[r2SCAN] Rh2GaSn (No. 123): ΔE_hull = 117 meV/atom, cohesion energy = 4.74 eV per atom, DOS at the Fermi level = 0.35 per eV per atom, unrenormalised electronic heat capacity coefficient = 3.28 mJ/(mol K²), ρ = 10.72 g/cc, DFT+SOC formation energy = -0.486 eV per atom
[r²SCAN+rVV10] TaNb2Te4S2 (P3m1): ΔE_hull = 108 meV/atom, cohesion energy = 4.92 eV per atom, DOS at the Fermi level = 0.61 per eV per atom, unrenormalised electronic heat capacity coefficient = 12.87 mJ/(mol K²), ρ = 6.86 g/cc, DFT+SOC formation energy = -0.684 eV per atom